Simulation summary

We ran r2SCAN+D4 on RaZnPF (P4/nmm) and found that its cell volume V is 171.0 Å³ and its number of atoms in the cell is 8.
When HfNbAlC (P-6m2) is calculated with GGA-PBEsol, the unit cell volume is 244.2 Å³, the number of formula units Z is 4 and the volume per atom is 15.27 Å³.